Calculated properties

Ta2MoWN2 (P4mm) by PBEsol+DMFT => electronic specific-heat coefficient γ 3.324 mJ/(mol K²)
LaNiSbH2 (P63/mmc) by DFT (r2SCAN) => energy above the ground-state hull 0.0 meV per atom, cohesive energy 3.93 eV/atom, N(EF) 0.11 per eV per atom, γ_band 1.35 mJ/(mol K²), ρ_calc 7.27 g/cm3, heat of formation with spin-orbit effects included -0.766 eV/atom
CaRh2O6 (P-31m), on the lattice of SrRh2O6 by PBEsol+DMFT => electronic specific-heat coefficient γ 56.439 mJ/(mol K²)
Li4MnNp3Se8 (R-3m) by DFT (r2SCAN) => energy above the ground-state hull 13 meV per atom, cohesive energy 4.25 eV/atom, N(EF) 0.17 per eV per atom, γ_band 6.2 mJ/(mol K²), ρ_calc 6.37 g/cm3, heat of formation with spin-orbit effects included -1.549 eV/atom
AgNb2Se2S4 (C2/m) by r²SCAN+rVV10 => energy above the ground-state hull 82 meV per atom, cohesive energy 4.59 eV/atom, N(EF) 0.60 per eV per atom, γ_band 12.78 mJ/(mol K²), ρ_calc 5.13 g/cm3
NiAuSn8Sb10 (Cmmm) by PBEsol+DMFT => electronic specific-heat coefficient γ 28.84 mJ/(mol K²)
NiAs-type IrSn (P63/mmc) by DFT (r2SCAN) => energy above the ground-state hull 0.0 meV per atom, cohesive energy 5.45 eV/atom, N(EF) 0.37 per eV per atom, γ_band 1.74 mJ/(mol K²), ρ_calc 13.3 g/cm3, heat of formation with spin-orbit effects included -0.228 eV/atom
CrRhPt (I4mm) by DFT (r2SCAN) => energy above the ground-state hull 33 meV per atom, cohesive energy 5.15 eV/atom, N(EF) 0.61 per eV per atom, γ_band 4.32 mJ/(mol K²), ρ_calc 13.86 g/cm3, heat of formation with spin-orbit effects included -0.278 eV/atom
Ca2CdC3N6 (C2/m) by DFT (r2SCAN) => coefficient of linear expansion at room temperature averaged over the three principal axes 9.245 ppm/K, heat-capacity-weighted average of the mode Grüneisen parameters at room temperature 1.039, Cp at room temperature 206.5 J/(mol K), entropy at 298.15 K 224.5 J/(mol K)
GeO2 (Pna21) by DFT (r2SCAN) => heat capacity at constant volume (50 K) 10.2 J/(mol K), heat capacity at constant volume (100 K) 23.4 J/(mol K), heat capacity at constant volume (200 K) 41.1 J/(mol K), heat capacity at constant volume (298 K) 52.2 J/(mol K), heat capacity at constant volume (600 K) 66.6 J/(mol K), heat capacity at constant volume (1000 K) 71.7 J/(mol K) [experiment: GeO2 (hexagonal, P3121): heat capacity 52.1 J/(mol K)]
Ir2FeGa (I4/mmm) by DFT (r2SCAN) => energy above the ground-state hull 0.0 meV per atom, cohesive energy 5.79 eV/atom, N(EF) 0.43 per eV per atom, γ_band 4.08 mJ/(mol K²), ρ_calc 15.45 g/cm3, heat of formation with spin-orbit effects included -0.329 eV/atom
In7Ga2Sn2 (C2/m) by DFT (r2SCAN) => cohesive energy 2.56 eV/atom, N(EF) 0.41 per eV per atom, γ_band 10.6 mJ/(mol K²), ρ_calc 7.00 g/cm3, heat of formation with spin-orbit effects included 0.080 eV/atom